Calculated properties

formula, space group, system, functional, share of the heat-carrying phonons' scattering that is by four-phonon collisions at 300 K by the Boltzmann equation in a learned potential [%], free path beyond which half of the heat is carried at 300 K by the Boltzmann equation in a learned potential [nm]
orthorhombic Hg₂GeO₄, Fddd, temperature: 300, "Boltzmann equation in PET-MAD, on a structure that the potential relaxed and DFT didn't", 12, 14.8